Calculations on Mg$_{3}$Zn$_{4}$CdS$_{2}$Se$_{2}$Te$_{4}$ (No. 1) with MACE-MPA-0+D3(BJ) (machine-learned potential) yield a cell volume V (16 atoms) of 426.5 Å³.